First-principles data

Q: What does r2SCAN meta-GGA give for BeRu$_{2}$Si (space group #225)?
A: The cell volume V is 184.0 Å³ and the number of formula units Z is 4.

Task: estimate the r2SCAN meta-GGA result for Ca$_{3}$CoSr (space group #11).
Answer: cell volume V (10 atoms) 385.4 Å³

Q: What does DFT (PBEsol) give for ordered ScAl$_{0.25}$Ga$_{0.75}$O$_{3}$ (space group #146)?
A: The cell volume V (hexagonal axes, 60 atoms) is 631.2 Å³ and the volume per atom is 10.52 Å³.

Task: estimate the r2SCAN meta-GGA result for CoSi$_{3}$Y$_{2}$ (space group #69).
Answer: cell volume V 884.6 Å³, number of formula units Z 8 and volume per atom 18.43 Å³

Task: estimate the optB88-vdW result for Cd$_{2}$HgSeTe$_{2}$ (space group #44).
Answer: cell volume V 408.2 Å³ and number of formula units Z 2

Task: estimate the CHGNet 0.3.0 (machine-learned potential) result for IrPt (space group #166).
Answer: cell volume V (hexagonal axes) 90.61 Å³, number of atoms in the cell 6 and volume per atom 15.10 Å³

Q: What does r2SCAN-L give for ordered Mg$_{0.25}$Cd$_{0.25}$Hg$_{0.5}$S (space group #156)?
A: The cell volume V is 202.4 Å³ and the number of atoms in the cell is 8.

Q: What does r2SCAN meta-GGA give for K2NiF4-type MnO$_{4}$Sr$_{2}$ (remark: not the ground state)?
A: The cell volume V is 179.4 Å³ and the number of formula units Z is 2.

Q: What does DFT (PBE) give for cubic perovskite AlO$_{3}$Y (space group #221)?
A: The cell volume V is 51.36 Å³ and the number of atoms in the cell is 5.

Task: estimate the r2SCAN meta-GGA result for Ir$_{2}$MgO$_{6}$ (space group #113).
Answer: cell volume V 193.5 Å³ and number of formula units Z 2

Task: estimate the SCAN result for TaC (space group P-62m).
Answer: cell volume V 71.95 Å³, number of atoms in the cell 6 and volume per atom 11.99 Å³

Q: What does r2SCAN meta-GGA give for SiSrZn (space group #194)?
A: The cell volume V is 143.0 Å³ and the number of atoms in the cell is 6.